* ZrTeSe2 [P21/m, #11], temperature: 300: r2SCAN+rVV10 Γ_4ph/Γ_total of heat-carrying phonons at room temperature (r2SCAN, BTE) 4.0 %, Λ at κ_cum/κL = 0.5 (r2SCAN phonon BTE, 300 K) 47.4 nm